Computed values

Task: estimate the HSE06 + spin-orbit coupling result for p-type carriers in orthorhombic ordered Hg0.5Zn0.5Te in Pmn21, orthorhombic.
Answer: thermopower at 300 K for a doping level of 1e+18 cm⁻³ 378 μV/K, thermopower at 300 K for a doping level of 1e+19 cm⁻³ 204 μV/K, thermopower at 300 K for a doping level of 1e+20 cm⁻³ 94 μV/K and thermopower at 300 K for a doping level of 1e+21 cm⁻³ 24 μV/K

Q: What does r2SCAN + spin-orbit coupling give for p-type carriers in hexagonal Rb2Se2 in P-62m, hexagonal (remark: The undoped crystal's own electrons and holes change the coefficient by 10 μV/K or more up to 10¹⁹ per cm³ at 900 K, and the second set's often at heavier doping and lower temperature too. Those values hang on the gap, and on giving electrons and holes the same relaxation time. r2SCAN usually makes a gap too narrow. HSE06 gives these bands a gap of 1.74 eV)?
A: The thermopower at 300 K for a doping level of 1e+18 cm⁻³ is 629 μV/K, the thermopower at 300 K for a doping level of 1e+19 cm⁻³ is 432 μV/K, the thermopower at 300 K for a doping level of 1e+20 cm⁻³ is 243 μV/K and the thermopower at 300 K for a doping level of 1e+21 cm⁻³ is 108 μV/K.

Q: What does r2SCAN + spin-orbit coupling give for monoclinic Sn2O3 in C2/m, monoclinic?
A: The undoped Seebeck coefficient at 900 K in the density-of-states scattering model is -836 μV/K.

Task: estimate the DFT-r2SCAN result for hexagonal GaCaAsO in P63mc, hexagonal.
Answer: atomic volume 18.9 Å^3/atom

Task: estimate the HSE06 + spin-orbit coupling result for p-type carriers in monoclinic CaO2H2 in P21/c, monoclinic.
Answer: thermopower at 300 K for a doping level of 1e+18 cm⁻³ 720 μV/K, thermopower at 300 K for a doping level of 1e+19 cm⁻³ 522 μV/K, thermopower at 300 K for a doping level of 1e+20 cm⁻³ 326 μV/K and thermopower at 300 K for a doping level of 1e+21 cm⁻³ 148 μV/K

Q: What does DFT-r2SCAN give for triclinic HgCs2B9Se9 in P-1, triclinic?
A: The incompressibility is 12 GPa.

Task: estimate the r2SCAN+rVV10 result for CaYbAt4 in P2/m.
Answer: V_zz at the Ca nucleus -0.055 ×10²¹ V/m², quadrupole asymmetry parameter for calcium 0.18, magnitude of the Ca quadrupole coupling constant 0.054 MHz, highest pure quadrupole resonance frequency of calcium 0.012 MHz, V_zz at the Yb nucleus -0.43 ×10²¹ V/m² and quadrupole asymmetry parameter for ytterbium 0.25

Q: What does r2SCAN+rVV10, with independent particles give for cubic BiCdPt in F-43m, cubic?
A: The 193 nm k value of the film is 2.08 and the thin-film refractive index (n) at λ = 193 nm is 1.10.